{"formula": "orthorhombic SnCdSc", "sg": "Cmmm, #65", "xc": "r²SCAN", "energy above hull [meV/atom]": 26, "cohesive energy [eV/atom]": 3.23, "states at Fermi level [per eV per atom]": 0.43, "unenhanced Sommerfeld coefficient [mJ/(mol K²)]": 3.06, "density [g/cm³]": 6.91, "formation energy with spin-orbit coupling [eV/atom]": -0.445}
{"formula": "MnP-type tungsten phosphide (WP)", "xc": "r²SCAN", "energy above hull [meV/atom]": 34, "cohesive energy [eV/atom]": 6.07, "states at Fermi level [per eV per atom]": 0.37, "unenhanced Sommerfeld coefficient [mJ/(mol K²)]": 1.74, "density [g/cm³]": 12.27, "formation energy with spin-orbit coupling [eV/atom]": -0.370, "measured": "density = 12.365 g/cm³ (X-ray)"}
{"formula": "monoclinic SnBi₂Ag₃Te₆", "sg": "C2/m, #12", "xc": "r²SCAN+rVV10", "energy above hull [meV/atom]": 14, "cohesive energy [eV/atom]": 2.94, "states at Fermi level [per eV per atom]": 0.18, "unenhanced Sommerfeld coefficient [mJ/(mol K²)]": 5.0, "density [g/cm³]": 7.92, "formation energy with spin-orbit coupling [eV/atom]": -0.154}
{"formula": "hexagonal Zn₂Pt₃Sc₃", "sg": "P6₃/mcm, #193", "xc": "r²SCAN", "energy above hull [meV/atom]": 87, "cohesive energy [eV/atom]": 5.01, "states at Fermi level [per eV per atom]": 0.59, "unenhanced Sommerfeld coefficient [mJ/(mol K²)]": 11.04, "density [g/cm³]": 9.90, "formation energy with spin-orbit coupling [eV/atom]": -0.984}
{"formula": "Ti5AlSn3", "sg": "P63/mcm", "xc": "r²SCAN", "energy above hull [meV/atom]": 0.0, "cohesive energy [eV/atom]": 4.52, "states at Fermi level [per eV per atom]": 0.61, "unenhanced Sommerfeld coefficient [mJ/(mol K²)]": 13.05, "density [g/cm³]": 6.32, "formation energy with spin-orbit coupling [eV/atom]": -0.434}
{"formula": "tetragonal Ga₂Y", "sg": "I4₁/amd, #141", "xc": "r²SCAN", "energy above hull [meV/atom]": 14, "cohesive energy [eV/atom]": 4.03, "states at Fermi level [per eV per atom]": 0.43, "unenhanced Sommerfeld coefficient [mJ/(mol K²)]": 3.09, "density [g/cm³]": 6.06}
{"formula": "L21 GaTiNi₂", "xc": "r²SCAN", "energy above hull [meV/atom]": 0.0, "cohesive energy [eV/atom]": 4.76, "states at Fermi level [per eV per atom]": 0.84, "unenhanced Sommerfeld coefficient [mJ/(mol K²)]": 7.88, "density [g/cm³]": 7.87}
{"formula": "monoclinic Ni₂Ca₃Ge₄", "sg": "C2/m, #12", "xc": "r²SCAN", "energy above hull [meV/atom]": 40, "cohesive energy [eV/atom]": 4.06, "states at Fermi level [per eV per atom]": 0.48, "unenhanced Sommerfeld coefficient [mJ/(mol K²)]": 10.26, "density [g/cm³]": 4.96}
{"formula": "hexagonal MnZr₆S₂", "sg": "P6̄2m, #189", "xc": "r²SCAN", "energy above hull [meV/atom]": 117, "cohesive energy [eV/atom]": 5.56, "states at Fermi level [per eV per atom]": 0.70, "unenhanced Sommerfeld coefficient [mJ/(mol K²)]": 14.76, "density [g/cm³]": 6.58}
{"formula": "tetragonal Ga₂Zn₅", "sg": "I4/mmm, #139", "xc": "r²SCAN", "energy above hull [meV/atom]": 64, "cohesive energy [eV/atom]": 1.80, "states at Fermi level [per eV per atom]": 0.28, "unenhanced Sommerfeld coefficient [mJ/(mol K²)]": 4.55, "density [g/cm³]": 7.27}
{"formula": "Sr2InSnN", "sg": "P21/m", "xc": "r²SCAN+rVV10", "energy above hull [meV/atom]": 59, "cohesive energy [eV/atom]": 3.64, "states at Fermi level [per eV per atom]": 0.04, "unenhanced Sommerfeld coefficient [mJ/(mol K²)]": 0.50, "density [g/cm³]": 5.18, "formation energy with spin-orbit coupling [eV/atom]": -0.686}
{"formula": "ScRe2", "sg": "P63/mmc", "xc": "r²SCAN", "energy above hull [meV/atom]": 0.0, "cohesive energy [eV/atom]": 6.75, "states at Fermi level [per eV per atom]": 0.66, "unenhanced Sommerfeld coefficient [mJ/(mol K²)]": 4.65, "density [g/cm³]": 13.48, "formation energy with spin-orbit coupling [eV/atom]": -0.382}
{"formula": "tetragonal PtAsBr", "sg": "P4₂/mmc, #131", "xc": "r²SCAN+rVV10", "energy above hull [meV/atom]": 34, "cohesive energy [eV/atom]": 3.97, "states at Fermi level [per eV per atom]": 0.17, "unenhanced Sommerfeld coefficient [mJ/(mol K²)]": 1.20, "density [g/cm³]": 7.94, "formation energy with spin-orbit coupling [eV/atom]": -0.399}
{"formula": "CaCu5In2", "sg": "Immm", "xc": "r²SCAN", "energy above hull [meV/atom]": 159, "cohesive energy [eV/atom]": 3.36, "states at Fermi level [per eV per atom]": 0.34, "unenhanced Sommerfeld coefficient [mJ/(mol K²)]": 6.40, "density [g/cm³]": 6.95}
{"formula": "As5Se8", "sg": "F-43m", "xc": "r²SCAN+rVV10", "energy above hull [meV/atom]": 92, "cohesive energy [eV/atom]": 2.88, "states at Fermi level [per eV per atom]": 0.28, "unenhanced Sommerfeld coefficient [mJ/(mol K²)]": 8.6, "density [g/cm³]": 4.99}
{"formula": "tetragonal Ni₇TaAs₂", "sg": "I4/mmm, #139", "xc": "r²SCAN", "energy above hull [meV/atom]": 50, "cohesive energy [eV/atom]": 4.86, "states at Fermi level [per eV per atom]": 0.54, "unenhanced Sommerfeld coefficient [mJ/(mol K²)]": 12.8, "density [g/cm³]": 9.62, "formation energy with spin-orbit coupling [eV/atom]": -0.239}
{"formula": "tetragonal Pd₃MgBa₂Sb₄", "sg": "P4̄m2, #115", "xc": "r²SCAN+rVV10", "energy above hull [meV/atom]": 15, "cohesive energy [eV/atom]": 3.96, "states at Fermi level [per eV per atom]": 0.34, "unenhanced Sommerfeld coefficient [mJ/(mol K²)]": 7.9, "density [g/cm³]": 7.33, "formation energy with spin-orbit coupling [eV/atom]": -0.877}
{"formula": "cubic Ga₄Pd₄Sr₃", "sg": "I4̄3m, #217", "xc": "r²SCAN", "energy above hull [meV/atom]": 15, "cohesive energy [eV/atom]": 3.74, "states at Fermi level [per eV per atom]": 0.25, "unenhanced Sommerfeld coefficient [mJ/(mol K²)]": 6.5, "density [g/cm³]": 6.61}
{"formula": "orthorhombic Zn₅Rh₆Y", "sg": "Immm, #71", "xc": "r²SCAN", "energy above hull [meV/atom]": 22, "cohesive energy [eV/atom]": 4.18, "states at Fermi level [per eV per atom]": 0.44, "unenhanced Sommerfeld coefficient [mJ/(mol K²)]": 12.5, "density [g/cm³]": 10}
{"formula": "Ba3NiC4", "sg": "C2/m", "xc": "r²SCAN", "energy above hull [meV/atom]": 19, "cohesive energy [eV/atom]": 5.31, "states at Fermi level [per eV per atom]": 0.42, "unenhanced Sommerfeld coefficient [mJ/(mol K²)]": 7.92, "density [g/cm³]": 5.11}
{"formula": "monoclinic YLa₂Ge₂", "sg": "C2/m, #12", "xc": "r²SCAN", "energy above hull [meV/atom]": 96, "cohesive energy [eV/atom]": 4.79, "states at Fermi level [per eV per atom]": 0.40, "unenhanced Sommerfeld coefficient [mJ/(mol K²)]": 4.65, "density [g/cm³]": 5.99}
{"formula": "Pt4B3", "sg": "C2/c", "xc": "r²SCAN", "energy above hull [meV/atom]": 63, "cohesive energy [eV/atom]": 6.08, "states at Fermi level [per eV per atom]": 0.25, "unenhanced Sommerfeld coefficient [mJ/(mol K²)]": 4.13, "density [g/cm³]": 15.31, "formation energy with spin-orbit coupling [eV/atom]": -0.152}
{"formula": "orthorhombic HfCuSr₂S₅", "sg": "Cmc2₁, #36", "xc": "r²SCAN", "energy above hull [meV/atom]": 47, "cohesive energy [eV/atom]": 4.91, "states at Fermi level [per eV per atom]": 0.33, "unenhanced Sommerfeld coefficient [mJ/(mol K²)]": 7.02, "density [g/cm³]": 4.79, "formation energy with spin-orbit coupling [eV/atom]": -1.729}
{"formula": "Rb4PdO4", "sg": "C2/m", "xc": "r²SCAN", "energy above hull [meV/atom]": 21, "cohesive energy [eV/atom]": 3.15, "states at Fermi level [per eV per atom]": 0.28, "unenhanced Sommerfeld coefficient [mJ/(mol K²)]": 5.85, "density [g/cm³]": 4.51}
{"formula": "tetragonal Rh₃NiSr₂As₄", "sg": "P4̄m2, #115", "xc": "r²SCAN", "energy above hull [meV/atom]": 69, "cohesive energy [eV/atom]": 4.39, "states at Fermi level [per eV per atom]": 0.61, "unenhanced Sommerfeld coefficient [mJ/(mol K²)]": 14.3, "density [g/cm³]": 7.52}
{"formula": "rhombohedral SnPd₆Sr₂As", "sg": "R3̄m, #166", "xc": "r²SCAN", "energy above hull [meV/atom]": 87, "cohesive energy [eV/atom]": 4.07, "states at Fermi level [per eV per atom]": 0.42, "unenhanced Sommerfeld coefficient [mJ/(mol K²)]": 9.8, "density [g/cm³]": 7.49, "formation energy with spin-orbit coupling [eV/atom]": -0.635}
{"formula": "monoclinic Bi₂WTi₈", "sg": "C2/m, #12", "xc": "r²SCAN", "energy above hull [meV/atom]": 98, "cohesive energy [eV/atom]": 4.60, "states at Fermi level [per eV per atom]": 0.49, "unenhanced Sommerfeld coefficient [mJ/(mol K²)]": 12.8, "density [g/cm³]": 7.93, "formation energy with spin-orbit coupling [eV/atom]": -0.021}
{"formula": "monoclinic AgCuCa", "sg": "P2₁/c, #14", "xc": "r²SCAN", "energy above hull [meV/atom]": 49, "cohesive energy [eV/atom]": 3.12, "states at Fermi level [per eV per atom]": 0.43, "unenhanced Sommerfeld coefficient [mJ/(mol K²)]": 3.06, "density [g/cm³]": 5.71}
{"formula": "orthorhombic Sn₉Mg₂Ba₃", "sg": "Immm, #71", "xc": "r²SCAN", "energy above hull [meV/atom]": 103, "cohesive energy [eV/atom]": 3.18, "states at Fermi level [per eV per atom]": 0.33, "unenhanced Sommerfeld coefficient [mJ/(mol K²)]": 10.9, "density [g/cm³]": 5.77, "formation energy with spin-orbit coupling [eV/atom]": -0.403}
{"formula": "monoclinic BiNiY₄", "sg": "P2₁/m, #11", "xc": "r²SCAN", "energy above hull [meV/atom]": 51, "cohesive energy [eV/atom]": 4.38, "states at Fermi level [per eV per atom]": 0.59, "unenhanced Sommerfeld coefficient [mJ/(mol K²)]": 8.28, "density [g/cm³]": 6.22, "formation energy with spin-orbit coupling [eV/atom]": -0.470}
{"formula": "cubic SnRhCoMg", "sg": "F4̄3m, #216", "xc": "r²SCAN", "energy above hull [meV/atom]": 60, "cohesive energy [eV/atom]": 4.11, "states at Fermi level [per eV per atom]": 0.25, "unenhanced Sommerfeld coefficient [mJ/(mol K²)]": 2.36, "density [g/cm³]": 8.37, "formation energy with spin-orbit coupling [eV/atom]": -0.324}
{"formula": "orthorhombic Ga₃CuBa₂", "sg": "Pmm2, #25", "xc": "r²SCAN", "energy above hull [meV/atom]": 62, "cohesive energy [eV/atom]": 3.14, "states at Fermi level [per eV per atom]": 0.50, "unenhanced Sommerfeld coefficient [mJ/(mol K²)]": 7.14, "density [g/cm³]": 5.45}